r2SCAN+rVV10 and r2SCAN predicts that CuAu-ordered InAlAs2 [P-4m2] has a largest thickness-shear coupling k² of 0.0 %, a thin-film piezo coefficient e31f (max.) of 0.04 C/m² and an energy harvesting figure of merit in the optimum orientation of 0 GPa.